Simulation summary

Q: What does r²SCAN give for Nb2PdGa3 (P63/mmc)?
A: The unscreened free-carrier plasma energy ħω_p is 2.98 eV, the lowest bare plasma energy over all polarisations is 2.47 eV, the lowest plasmon frequency is 18.29 eV, the fraction of incident sunlight absorbed by an opaque specimen is 44 %, the visible light transmission (VLT) through a 10 nm film is 20 % and the spectral width of the hyperbolic regime is 0.00 eV.

Q: What does r²SCAN give for Mg3SnN (Pm-3m)?
A: The unscreened free-carrier plasma energy ħω_p is 4.47 eV, the lowest plasmon frequency is 13.83 eV, the fraction of incident sunlight absorbed by an opaque specimen is 48 %, the visible light transmission (VLT) through a 10 nm film is 57 % and the mean interband ε″ (800–2500 nm) is 20.

Task: estimate the r²SCAN result for intermetallic Ag3Sn4 (C2/m).
Answer: unscreened free-carrier plasma energy ħω_p 6.99 eV, lowest bare plasma energy over all polarisations 6.71 eV, lowest plasmon frequency 12.29 eV, localized surface plasmon resonance quality factor −ε1/ε2 at 633 nm 1.4, fraction of incident sunlight absorbed by an opaque specimen 20 % and visible light transmission (VLT) through a 10 nm film 23 %

Q: What does r²SCAN give for intermetallic Y2Cu3Zn (Fmmm)?
A: The unscreened free-carrier plasma energy ħω_p is 5.15 eV, the lowest bare plasma energy over all polarisations is 4.70 eV, the lowest plasmon frequency is 12.66 eV, the localized surface plasmon resonance quality factor −ε1/ε2 at 633 nm is 1.7, the fraction of incident sunlight absorbed by an opaque specimen is 27 % and the visible light transmission (VLT) through a 10 nm film is 48 %.

Q: What does r²SCAN give for intermetallic Ca2Zn3Ga4Al (P-4m2)?
A: The unscreened free-carrier plasma energy ħω_p is 5.43 eV, the lowest bare plasma energy over all polarisations is 3.52 eV, the lowest plasmon frequency is 13.18 eV, the fraction of incident sunlight absorbed by an opaque specimen is 41 %, the visible light transmission (VLT) through a 10 nm film is 19 % and the spectral width of the hyperbolic regime is 0.00 eV.

Task: estimate the r²SCAN result for intermetallic BaCuAgSn2 (I-4m2).
Answer: unscreened free-carrier plasma energy ħω_p 5.15 eV, lowest bare plasma energy over all polarisations 4.76 eV, lowest plasmon frequency 11.59 eV, fraction of incident sunlight absorbed by an opaque specimen 46 %, visible light transmission (VLT) through a 10 nm film 31 % and spectral width of the hyperbolic regime 0.00 eV

Task: estimate the r²SCAN result for intermetallic NiCu4Zn4 (I4/mmm).
Answer: unscreened free-carrier plasma energy ħω_p 8.12 eV, lowest bare plasma energy over all polarisations 7.94 eV, lowest plasmon frequency 12.56 eV, localized surface plasmon resonance quality factor −ε1/ε2 at 633 nm 1.1, fraction of incident sunlight absorbed by an opaque specimen 24 % and visible light transmission (VLT) through a 10 nm film 35 %

Task: estimate the r²SCAN result for ruthenium aluminum germanide (Ru5AlGe4) (P4/mmm).
Answer: unscreened free-carrier plasma energy ħω_p 5.97 eV, lowest bare plasma energy over all polarisations 4.88 eV, lowest plasmon frequency 22.81 eV, fraction of incident sunlight absorbed by an opaque specimen 44 %, visible light transmission (VLT) through a 10 nm film 28 % and spectral width of the hyperbolic regime 0.00 eV

Q: What does r²SCAN give for intermetallic PaHg (P-6m2)?
A: The unscreened free-carrier plasma energy ħω_p is 5.67 eV, the lowest bare plasma energy over all polarisations is 4.27 eV, the lowest plasmon frequency is 13.62 eV, the localized surface plasmon resonance quality factor −ε1/ε2 at 633 nm is 0.42, the fraction of incident sunlight absorbed by an opaque specimen is 31 % and the visible light transmission (VLT) through a 10 nm film is 20 %.

Task: estimate the r2SCAN+rVV10 result for intermetallic SrPtBi (I41md).
Answer: unscreened free-carrier plasma energy ħω_p 3.37 eV, lowest bare plasma energy over all polarisations 3.08 eV, lowest plasmon frequency 11.49 eV, localized surface plasmon resonance quality factor −ε1/ε2 at 633 nm 0.24, fraction of incident sunlight absorbed by an opaque specimen 53 % and visible light transmission (VLT) through a 10 nm film 47 %

Task: estimate the r²SCAN result for tantalum germanide (Ta3Ge2) (P4/mbm).
Answer: unscreened free-carrier plasma energy ħω_p 3.98 eV, lowest bare plasma energy over all polarisations 3.08 eV, lowest plasmon frequency 20.82 eV, localized surface plasmon resonance quality factor −ε1/ε2 at 633 nm 0.03, fraction of incident sunlight absorbed by an opaque specimen 42 % and visible light transmission (VLT) through a 10 nm film 23 %

Task: estimate the r2SCAN+rVV10 result for yttrium indium oxide (Y3InO) (Ama2).
Answer: unscreened free-carrier plasma energy ħω_p 1.47 eV, lowest bare plasma energy over all polarisations 0.99 eV, lowest plasmon frequency 12.54 eV, localized surface plasmon resonance quality factor −ε1/ε2 at 633 nm 0.16, fraction of incident sunlight absorbed by an opaque specimen 48 % and visible light transmission (VLT) through a 10 nm film 36 %

Task: estimate the r2SCAN+rVV10 result for lanthanum magnesium antimonide (LaMg2Sb2) (P-3m1).
Answer: unscreened free-carrier plasma energy ħω_p 3.24 eV, lowest bare plasma energy over all polarisations 1.02 eV, lowest plasmon frequency 13.27 eV, onset of interband transitions 0.34 eV, fraction of incident sunlight absorbed by an opaque specimen 63 % and visible light transmission (VLT) through a 10 nm film 42 %

Task: estimate the r²SCAN result for intermetallic Pt2PdGa (Fmmm).
Answer: unscreened free-carrier plasma energy ħω_p 4.36 eV, lowest bare plasma energy over all polarisations 4.05 eV, localized surface plasmon resonance quality factor −ε1/ε2 at 633 nm 0.06, fraction of incident sunlight absorbed by an opaque specimen 38 %, visible light transmission (VLT) through a 10 nm film 15 % and mean interband ε″ (800–2500 nm) 39

Task: estimate the r²SCAN result for intermetallic Sc6IrAl5 (Cmmm).
Answer: unscreened free-carrier plasma energy ħω_p 2.01 eV, lowest bare plasma energy over all polarisations 1.89 eV, lowest plasmon frequency 14.69 eV, localized surface plasmon resonance quality factor −ε1/ε2 at 633 nm 0.04, fraction of incident sunlight absorbed by an opaque specimen 43 % and visible light transmission (VLT) through a 10 nm film 20 %

Q: What does r²SCAN give for intermetallic Ta2VW3 (P4/mmm)?
A: The unscreened free-carrier plasma energy ħω_p is 7.35 eV, the lowest bare plasma energy over all polarisations is 6.74 eV, the lowest plasmon frequency is 15.10 eV, the localized surface plasmon resonance quality factor −ε1/ε2 at 633 nm is 0.09, the fraction of incident sunlight absorbed by an opaque specimen is 35 % and the visible light transmission (VLT) through a 10 nm film is 22 %.

Task: estimate the r²SCAN result for intermetallic TaMo3 (Immm).
Answer: unscreened free-carrier plasma energy ħω_p 7.18 eV, lowest bare plasma energy over all polarisations 6.76 eV, lowest plasmon frequency 11.00 eV, fraction of incident sunlight absorbed by an opaque specimen 34 %, visible light transmission (VLT) through a 10 nm film 15 % and spectral width of the hyperbolic regime 0.00 eV

Task: estimate the r²SCAN result for intermetallic CaZn2Ga4 (C2/m).
Answer: unscreened free-carrier plasma energy ħω_p 5.19 eV, lowest bare plasma energy over all polarisations 3.45 eV, lowest plasmon frequency 13.30 eV, localized surface plasmon resonance quality factor −ε1/ε2 at 633 nm 0.19, fraction of incident sunlight absorbed by an opaque specimen 31 % and visible light transmission (VLT) through a 10 nm film 11 %

Task: estimate the r²SCAN result for intermetallic Co3Ga (I4/mmm).
Answer: unscreened free-carrier plasma energy ħω_p 6.37 eV, lowest bare plasma energy over all polarisations 6.19 eV, lowest plasmon frequency 18.12 eV, localized surface plasmon resonance quality factor −ε1/ε2 at 633 nm 0.47, fraction of incident sunlight absorbed by an opaque specimen 34 % and visible light transmission (VLT) through a 10 nm film 29 %

Task: estimate the r²SCAN result for Y3GeN2 (P63/mmc).
Answer: unscreened free-carrier plasma energy ħω_p 3.41 eV, lowest bare plasma energy over all polarisations 1.32 eV, lowest plasmon frequency 13.22 eV, localized surface plasmon resonance quality factor −ε1/ε2 at 633 nm 0.22, fraction of incident sunlight absorbed by an opaque specimen 49 % and visible light transmission (VLT) through a 10 nm film 44 %

Q: What does r2SCAN+rVV10 give for CoTeSe (P3m1)?
A: The unscreened free-carrier plasma energy ħω_p is 4.45 eV, the lowest bare plasma energy over all polarisations is 3.17 eV, the lowest plasmon frequency is 6.57 eV, the fraction of incident sunlight absorbed by an opaque specimen is 45 %, the visible light transmission (VLT) through a 10 nm film is 24 % and the spectral width of the hyperbolic regime is 0.00 eV.

Q: What does r²SCAN give for intermetallic TiMnCu4In2 (P4/mmm)?
A: The unscreened free-carrier plasma energy ħω_p is 4.20 eV, the lowest bare plasma energy over all polarisations is 4.04 eV, the lowest plasmon frequency is 13.44 eV, the fraction of incident sunlight absorbed by an opaque specimen is 47 %, the visible light transmission (VLT) through a 10 nm film is 26 % and the spectral width of the hyperbolic regime is 0.00 eV.

Q: What does r²SCAN give for thulium palladium silicide (TmPd2Si2) (I4/mmm)?
A: The unscreened free-carrier plasma energy ħω_p is 5.60 eV, the lowest bare plasma energy over all polarisations is 4.78 eV, the lowest plasmon frequency is 16.49 eV, the localized surface plasmon resonance quality factor −ε1/ε2 at 633 nm is 0.45, the fraction of incident sunlight absorbed by an opaque specimen is 39 % and the visible light transmission (VLT) through a 10 nm film is 41 %.

Task: estimate the r²SCAN result for intermetallic AuSn2 (R-3m).
Answer: unscreened free-carrier plasma energy ħω_p 7.44 eV, lowest bare plasma energy over all polarisations 6.48 eV, lowest plasmon frequency 12.76 eV, localized surface plasmon resonance quality factor −ε1/ε2 at 633 nm 1.3, fraction of incident sunlight absorbed by an opaque specimen 24 % and visible light transmission (VLT) through a 10 nm film 21 %

Q: What does r²SCAN give for intermetallic IrPdAl2 (P4/mmm)?
A: The unscreened free-carrier plasma energy ħω_p is 6.66 eV, the lowest bare plasma energy over all polarisations is 5.29 eV, the lowest plasmon frequency is 20.03 eV, the localized surface plasmon resonance quality factor −ε1/ε2 at 633 nm is 0.60, the fraction of incident sunlight absorbed by an opaque specimen is 37 % and the visible light transmission (VLT) through a 10 nm film is 49 %.

Q: What does r²SCAN give for WPd5Au4 (P4/mmm)?
A: The unscreened free-carrier plasma energy ħω_p is 5.65 eV, the lowest bare plasma energy over all polarisations is 3.95 eV, the lowest plasmon frequency is 23.15 eV, the localized surface plasmon resonance quality factor −ε1/ε2 at 633 nm is 0.55, the fraction of incident sunlight absorbed by an opaque specimen is 32 % and the visible light transmission (VLT) through a 10 nm film is 26 %.

Task: estimate the r²SCAN result for intermetallic Fe2Ni9Al (P4/mmm).
Answer: unscreened free-carrier plasma energy ħω_p 4.95 eV, lowest bare plasma energy over all polarisations 4.60 eV, lowest plasmon frequency 11.94 eV, localized surface plasmon resonance quality factor −ε1/ε2 at 633 nm 0.42, fraction of incident sunlight absorbed by an opaque specimen 32 % and visible light transmission (VLT) through a 10 nm film 16 %

Task: estimate the r²SCAN result for lanthanum palladium silicide (LaPd4Si2) (P42/mnm).
Answer: unscreened free-carrier plasma energy ħω_p 3.56 eV, lowest bare plasma energy over all polarisations 3.08 eV, lowest plasmon frequency 14.08 eV, localized surface plasmon resonance quality factor −ε1/ε2 at 633 nm 0.22, fraction of incident sunlight absorbed by an opaque specimen 40 % and visible light transmission (VLT) through a 10 nm film 29 %

Q: What does r²SCAN give for intermetallic Pd2Ga (Pnma)?
A: The unscreened free-carrier plasma energy ħω_p is 4.85 eV, the lowest bare plasma energy over all polarisations is 3.55 eV, the localized surface plasmon resonance quality factor −ε1/ε2 at 633 nm is 0.44, the fraction of incident sunlight absorbed by an opaque specimen is 37 %, the visible light transmission (VLT) through a 10 nm film is 27 % and the spectral width of the hyperbolic regime is 0.00 eV.

Q: What does r²SCAN give for MnNiPtAl (F-43m)?
A: The unscreened free-carrier plasma energy ħω_p is 6.72 eV, the lowest plasmon frequency is 17.41 eV, the localized surface plasmon resonance quality factor −ε1/ε2 at 633 nm is 0.12, the fraction of incident sunlight absorbed by an opaque specimen is 39 %, the visible light transmission (VLT) through a 10 nm film is 38 % and the mean interband ε″ (800–2500 nm) is 11.

Q: What does r²SCAN give for intermetallic La2RuAu (P4/mmm)?
A: The unscreened free-carrier plasma energy ħω_p is 4.45 eV, the lowest bare plasma energy over all polarisations is 4.25 eV, the lowest plasmon frequency is 11.18 eV, the fraction of incident sunlight absorbed by an opaque specimen is 43 %, the visible light transmission (VLT) through a 10 nm film is 20 % and the spectral width of the hyperbolic regime is 0.00 eV.

Task: estimate the r²SCAN result for calcium rhodium antimonide (CaRh4Sb2) (P42/mnm).
Answer: unscreened free-carrier plasma energy ħω_p 3.79 eV, lowest bare plasma energy over all polarisations 2.68 eV, lowest plasmon frequency 8.43 eV, localized surface plasmon resonance quality factor −ε1/ε2 at 633 nm 0.26, fraction of incident sunlight absorbed by an opaque specimen 39 % and visible light transmission (VLT) through a 10 nm film 23 %